Computed values

hexagonal Ni4BC [P-6m2], 1 + 1 superlattice
functional: GGA-PBEsol
atomic volume: 9 Å³ per atom

Au4In2SnBi [Fmmm]
functional: r²SCAN
Au 5d partial density of states at the Fermi level per eV per Au atom: 0.078
In 5s partial density of states at the Fermi level per eV per In atom: 0.13
In 5p partial density of states at the Fermi level per eV per In atom: 0.40
Sn 5s partial density of states at the Fermi level per eV per Sn atom: 0.087
Sn 5p partial density of states at the Fermi level per eV per Sn atom: 0.53
Bi 6s partial density of states at the Fermi level per eV per Bi atom: 0.038

trigonal HfZrCS [P-3m1]
functional: r²SCAN
ε″ (interband, 3 eV): 8.6
ε″ (interband, 5 eV): 8.0

Sc4Bi3Sb [Pm-3m]
functional: r2SCAN+rVV10
theoretical density: 7.31 g/cm^3
energy above the convex hull of competing phases: 7 meV atom⁻¹
cohesive energy (E_coh): 4.33 eV per atom
density of states at the Fermi level: 0.16 per eV per atom

orthorhombic In2BiSe [Imma]
functional: GGA-PBEsol
ΔEf: -0.2 eV per atom

tetragonal Ca3Ga2O6 [I4/mmm], p-type transport
functional: HSE06+SOC
peak τ-scaled power factor σS²/τ at 300 K under the constraint abs(S) ≥ 100 μV K⁻¹: 5.8 ×10¹⁰ W/(m K² s)

monoclinic TiPt2S5Se [Cm], +1.5% uniaxial strain along [100], other dimensions held
functional: rev-vdW-DF2
computed energy band gap: 0.6 eV

Ca4Zn3Sn [R-3m]
functional: r²SCAN
N(EF) with SOC: 0.61 per eV per atom

orthorhombic Sr2LaCu4O8 [Cmmm]
functional: HSE
computed energy band gap: 0.0 eV

HfCo6Ge6 [P6/mmm]
functional: r²SCAN
lattice parameter a: 5.008 Å
length of lattice vector c: 7.680 Å
theoretical density: 9.636 g/cm^3
average nearest-neighbor distance: 2.427 Å
distance from cobalt to the closest atom in its first coordination shell: 2.402 Å
longest Co–X distance (X = first-shell neighbor): 2.598 Å

orthorhombic hafnium oxide [Pmn21], +2.25% shear strain between [100] and [010]
functional: GGA-PBEsol
low-frequency dielectric constant: 21
observed: unstrained HfO2 (phase not stated): static permittivity 25 (bulk value)

Sc4AsTe3 [Cmmm]
functional: GGA-PBEsol
average surface energy γ_avg of the Wulff particle: 0.484 J/m²
percentage of total facet area from the dominant form in the equilibrium morphology: 69 %
flatness of the Wulff construction: 1.02
elongation of the crystal's equilibrium form: 1.09
particle sphericity from the Wulff construction: 0.81
formation energy of a 5 nm nanoparticle: -1.167 eV per atom

monoclinic SrMnCl5 [C2/c]
functional: HSE
magnitude of the largest Mn magnetic moment within atomic spheres: 3.71 μ_B

Sr2CuAsP [Pmmn]
functional: r2SCAN+rVV10
ΔEf: -1.0 eV per atom

molybdite (molybdenum trioxide), conduction electrons
functional: HSE06+SOC
thermoelectric power at 300 K and a carrier density of 1e+18 cm⁻³: -600 uV/K
thermoelectric power at 300 K and a carrier density of 1e+19 cm⁻³: -402 uV/K
thermoelectric power at 300 K and a carrier density of 1e+20 cm⁻³: -212 uV/K
thermoelectric power at 300 K and a carrier density of 1e+21 cm⁻³: -60 uV/K

rhombohedral In3Ga3WO12 [R3], neutral Ga_In, 38-atom cell, from the pure elements
functional: GGA-PBEsol
formation energy: -0.4 eV

rhombohedral Sc2Ru3Cu [R-3m]
functional: r²SCAN
reflectivity at 450 nm: 63 %
reflectivity at 550 nm: 65 %
reflectivity at 633 nm: 68 %
reflectivity at 650 nm: 68 %

tetragonal LiBiS2 [I41/amd]
functional: HSE06 with spin-orbit coupling
computed energy band gap: 0.1 eV

triclinic KSbIF3 [P-1]
functional: r2SCAN+SOC
SOC-induced valence-band spin splitting: 0.00 meV
α (VB spin splitting): 0.00 eV Å
magnitude of the conduction-band spin splitting: 0.00 meV
CB spin-splitting coefficient α: 0.00 eV Å

ScTiN2 [P4/mmm]
functional: r²SCAN
computed energy band gap: 0.0 eV

I-42d CuGaS2(110) on F-43m SiC(110)
functional: r2SCAN+rVV10
work of separation: 1.73 J/m²
shortest nearest-neighbour distance across the interface: 1.85 Å
interfacial dipole shift: -0.20 eV

P-4m2 AlGaAs2(100) [zincblende (110)]/F-43m AlP(110) interface
functional: r2SCAN+rVV10 with dielectric-dependent hybrid r2SCAN band edges
remark: not checked against measurements
VBO (AlGaAs2 relative to AlP): 0.96 eV
CBO (AlGaAs2 relative to AlP): 0.27 eV

beta′-gadolinium molybdate
functional: r²SCAN
rms displacement of O along the a axis at 298 K: 0.133 Å
b-axis RMS displacement of O at 298 K: 0.130 Å
r.m.s. amplitude of thermal vibration of O along the c-axis at T = 298 K: 0.131 Å

scheelite-type calcium selenate, Co_Ca, in equilibrium with the phases into which the crystal would decompose
functional: r2SCAN with HSE06 band edges
remark: further charges may be stable
defect formation energy at mid-gap: 1.99 eV